Computed values

Formula  Space group  Functional  Result
Ac₂IrTe  #166  r2SCAN+rVV10  mean atoms-in-molecules (AIM) charge on Ac 1.67 e; mean atoms-in-molecules (AIM) charge on Ir -2.00 e; mean atoms-in-molecules (AIM) charge on Te -1.33 e
Sc3FeGa5  Amm2  r²SCAN  mean atoms-in-molecules (AIM) charge on Sc 1.48 e; mean atoms-in-molecules (AIM) charge on Fe -0.32 e; mean atoms-in-molecules (AIM) charge on Ga -0.83 e
Zr₄IrC₂  #63  r²SCAN  mean atoms-in-molecules (AIM) charge on Zr 1.67 e; mean atoms-in-molecules (AIM) charge on Ir -2.43 e; mean atoms-in-molecules (AIM) charge on C -2.13 e
LaAu₃In  #63  r²SCAN  mean atoms-in-molecules (AIM) charge on La 1.70 e; mean atoms-in-molecules (AIM) charge on Au -0.81 e; mean atoms-in-molecules (AIM) charge on In 0.74 e